{"formula": "intermetallic Er5Mg24", "sg": "I-43m, cubic", "xc": "r2SCAN", "erbium 5d density of states at the Fermi energy per eV per erbium atom": 1.66}
{"formula": "Ti4AgN2", "sg": "Cmcm", "xc": "r2SCAN", "titanium 3d density of states at the Fermi energy per eV per titanium atom": 0.66, "silver 4d density of states at the Fermi energy per eV per silver atom": 0.094, "nitrogen 2p density of states at the Fermi energy per eV per nitrogen atom": 0.054}
{"formula": "Sc6BiSb2Te3", "sg": "C2/m, monoclinic", "xc": "r2SCAN+rVV10", "tellurium 5p density of states at the Fermi energy per eV per tellurium atom": 0.065}
{"formula": "intermetallic ZnIn2", "sg": "I4/mcm, tetragonal", "xc": "r2SCAN", "zinc 3d density of states at the Fermi energy per eV per zinc atom": 0.010, "indium 5s density of states at the Fermi energy per eV per indium atom": 0.13, "indium 5p density of states at the Fermi energy per eV per indium atom": 0.33}
{"formula": "gadolinium nickel telluride Gd6NiTe2", "sg": "P-62m, hexagonal", "xc": "r2SCAN+rVV10", "gadolinium 5d density of states at the Fermi energy per eV per gadolinium atom": 0.73, "gadolinium 4f density of states at the Fermi energy per eV per gadolinium atom": 0.040, "nickel 3d density of states at the Fermi energy per eV per nickel atom": 0.40, "tellurium 5s density of states at the Fermi energy per eV per tellurium atom": 0.016, "tellurium 5p density of states at the Fermi energy per eV per tellurium atom": 0.079}
{"formula": "intermetallic ScHfFeNi", "sg": "P4mm, tetragonal", "xc": "r2SCAN", "scandium 3d density of states at the Fermi energy per eV per scandium atom": 0.34, "hafnium 5d density of states at the Fermi energy per eV per hafnium atom": 0.35, "iron 3d density of states at the Fermi energy per eV per iron atom": 0.38, "nickel 3d density of states at the Fermi energy per eV per nickel atom": 0.33}
{"formula": "calcium iron cobalt carbide Ca2Fe2Co3C4", "sg": "Fmmm, orthorhombic", "xc": "r2SCAN", "calcium 3d density of states at the Fermi energy per eV per calcium atom": 0.11, "iron 3d density of states at the Fermi energy per eV per iron atom": 0.30, "cobalt 3d density of states at the Fermi energy per eV per cobalt atom": 0.18, "carbon 2p density of states at the Fermi energy per eV per carbon atom": 0.063}
{"formula": "intermetallic Ta4Nb3Ni6", "sg": "R-3m, rhombohedral", "xc": "r2SCAN", "tantalum 5d density of states at the Fermi energy per eV per tantalum atom": 0.88, "niobium 4d density of states at the Fermi energy per eV per niobium atom": 1.29, "nickel 3d density of states at the Fermi energy per eV per nickel atom": 0.80}
{"formula": "ZnIn9Bi2", "sg": "P4/mmm", "xc": "r2SCAN", "zinc 3d density of states at the Fermi energy per eV per zinc atom": 0.008, "indium 5s density of states at the Fermi energy per eV per indium atom": 0.13, "indium 5p density of states at the Fermi energy per eV per indium atom": 0.29, "bismuth 6s density of states at the Fermi energy per eV per bismuth atom": 0.034, "bismuth 6p density of states at the Fermi energy per eV per bismuth atom": 0.62}
{"formula": "chromium cobalt arsenide CrCoAs2", "sg": "Pmn21, orthorhombic", "xc": "r2SCAN", "chromium 3d density of states at the Fermi energy per eV per chromium atom": 0.41, "cobalt 3d density of states at the Fermi energy per eV per cobalt atom": 0.51, "arsenic 4s density of states at the Fermi energy per eV per arsenic atom": 0.030, "arsenic 4p density of states at the Fermi energy per eV per arsenic atom": 0.26}
{"formula": "Y3IrPd2In3", "sg": "P-62m", "xc": "r2SCAN", "yttrium 4d density of states at the Fermi energy per eV per yttrium atom": 1.00, "iridium 5d density of states at the Fermi energy per eV per iridium atom": 0.47, "palladium 4d density of states at the Fermi energy per eV per palladium atom": 0.15, "indium 5s density of states at the Fermi energy per eV per indium atom": 0.032, "indium 5p density of states at the Fermi energy per eV per indium atom": 0.63}
{"formula": "Cu11Zn", "sg": "P2/m", "xc": "r2SCAN", "copper 3d density of states at the Fermi energy per eV per copper atom": 0.097, "zinc 3d density of states at the Fermi energy per eV per zinc atom": 0.008}
{"formula": "BaNiIn4", "sg": "Cmcm", "xc": "r2SCAN", "barium 5d density of states at the Fermi energy per eV per barium atom": 0.38, "nickel 3d density of states at the Fermi energy per eV per nickel atom": 0.39, "indium 5s density of states at the Fermi energy per eV per indium atom": 0.057, "indium 5p density of states at the Fermi energy per eV per indium atom": 0.28}
{"formula": "intermetallic Cu3Au3Al2", "sg": "Immm, orthorhombic", "xc": "r2SCAN", "copper 3d density of states at the Fermi energy per eV per copper atom": 0.086, "gold 5d density of states at the Fermi energy per eV per gold atom": 0.081, "aluminum 3p density of states at the Fermi energy per eV per aluminum atom": 0.30}
{"formula": "intermetallic ScMg2Rh4In", "sg": "P4/mmm, tetragonal", "xc": "r2SCAN", "scandium 3d density of states at the Fermi energy per eV per scandium atom": 0.25, "rhodium 4d density of states at the Fermi energy per eV per rhodium atom": 0.42, "indium 5s density of states at the Fermi energy per eV per indium atom": 0.035, "indium 5p density of states at the Fermi energy per eV per indium atom": 0.33}
{"formula": "intermetallic YCoAl", "sg": "P-62m, hexagonal", "xc": "r2SCAN", "yttrium 4d density of states at the Fermi energy per eV per yttrium atom": 0.54, "cobalt 3d density of states at the Fermi energy per eV per cobalt atom": 0.71, "aluminum 3p density of states at the Fermi energy per eV per aluminum atom": 0.44}